With r²SCAN, we obtain for 237Np Mössbauer spectroscopy of orthorhombic NpPu$_{2}$F$_{11}$ [Ibam] an isomer shift against NpAl2 (Np) of -3 mm/s.
With r²SCAN, we obtain for 237Np Mössbauer spectroscopy of orthorhombic KNa$_{2}$NpO$_{4}$ [Fmmm] an isomer shift against NpAl2 (Np) of -33 mm/s.